[BEEF-vdW] CdHgZn2Se3Te (P1): maximum zone-centre vibrational frequency of the computational cell = 191.9 cm⁻¹